Formula	Space group	Theory	Remark	Result
Pd	Fm-3m	DFT-PBEsol	-	unit cell volume (4 atoms) 58.09 Å³
HfSnS₂Se₂	Pm	MACE-MPA-0+D3(BJ) (machine-learned potential)	-	unit cell volume (6 atoms) 143.0 Å³; volume per atom 23.84 Å³
spinel zinc thioaluminate	-	DFT (r2SCAN)	-	unit cell volume 1005 Å³; number of formula units Z 8
In₅BN₅Sb	Cm	DFT (r2SCAN)	doubtful: the cells may differ in a second way, such as a distortion that only some of them made, so their differences needn't come from the stated change	unit cell volume 386.2 Å³; number of atoms in the cell 24
FePtCu2	I-4m2	EAM (force field)	-	unit cell volume 95.50 Å³; number of formula units Z 2; volume per atom 11.94 Å³
LaNiSiN	P4/nmm	DFT (r2SCAN)	-	unit cell volume (Z = 2) 121.9 Å³
B2NAs	R3m	PET-OMat-S (machine-learned potential)	-	unit cell volume (hexagonal axes) 119.2 Å³; number of atoms in the cell 12
Pd₈Pt₃Au	P-1	DFT (r2SCAN)	-	unit cell volume 182.9 Å³; number of atoms in the cell 12
Ba2YCu3O7	Pmmm	BEEF-vdW	-	unit cell volume (13 atoms) 180.6 Å³; volume per atom 13.89 Å³
Zr₅In₃C	P6₃/mcm	DFT (r2SCAN)	-	unit cell volume 368.6 Å³; number of atoms in the cell 18
Ta₄InC₂	Cmcm	DFT (r2SCAN)	-	unit cell volume (28 atoms) 410.8 Å³
In₄Ga₂P₃As₃	P3m1	GAM	-	unit cell volume (Z = 1) 319.5 Å³; volume per atom 26.62 Å³
Mn₁₀FeCoNi₈	I4/m	DFT-PBEsol	-	unit cell volume 467.4 Å³; number of formula units Z 2
magnesium cyanamide	I-42d	DFT-PBEsol	-	unit cell volume 442.2 Å³; number of atoms in the cell 32
scandium monochloride	R-3m	r²SCAN+rVV10	-	unit cell volume (hexagonal axes, Z = 6) 274.6 Å³; volume per atom 22.88 Å³
MoRu	P-6m2	DFT-PBE	-	unit cell volume (Z = 1) 29.54 Å³
Ge₂BiSbTe₅	Cm	PET-MAD-S 1.6 (machine-learned potential)	-	unit cell volume 590.7 Å³; number of atoms in the cell 18
HoFe₃Zn₂	P6/mmm	DFT-PBEsol	-	unit cell volume 86.35 Å³; number of atoms in the cell 6; volume per atom 14.39 Å³
Al₄PSb₂As	Pmm2	DFT-PBE	-	unit cell volume 208.6 Å³; number of atoms in the cell 8
Ba2SnTe3	P-3m1	DFT-PBEsol	-	unit cell volume 230.4 Å³; number of atoms in the cell 6
ZrV3Ru4	P4/mmm	MACE-MPA-0 (machine-learned potential)	-	unit cell volume (8 atoms) 118.4 Å³
Al₄P₂AsSb	R3m	r²SCAN+D3(BJ)	-	unit cell volume (hexagonal axes) 548.4 Å³; number of atoms in the cell 24
HgGaS₂	P-6m2	PBE+D3(BJ)	-	unit cell volume (Z = 2) 200.4 Å³
NbRuN₂	Pmc2₁	DFT-PBEsol	-	unit cell volume 91.88 Å³; number of atoms in the cell 8
ZrFeIrAl	F-43m	DFT (r2SCAN)	-	unit cell volume (16 atoms) 236.5 Å³
ScMnAu₂	P4/mmm	DFT (r2SCAN)	not the ground state	unit cell volume (Z = 1) 72.35 Å³
Ga₅PSb₄	Imm2	DFT-PBE	-	unit cell volume (20 atoms) 559.6 Å³; volume per atom 27.98 Å³
Ru3Cu	P-6m2	MACE-MPA-0 (machine-learned potential)	-	unit cell volume (Z = 1) 54.20 Å³
Sc₄Nb₄PbC₆	P2/m	DFT (r2SCAN)	-	unit cell volume (Z = 1) 224.7 Å³
RaPbTeO₆	P312	r²SCAN+rVV10	-	unit cell volume 153.5 Å³; number of formula units Z 1
RuWCN	P3m1	DFT-PBEsol	-	unit cell volume 79.83 Å³; number of atoms in the cell 8
stannite-type Cu₂CdSiTe₄	-	hybrid DFT (HSE06)	-	unit cell volume 453.7 Å³; number of atoms in the cell 16; volume per atom 28.36 Å³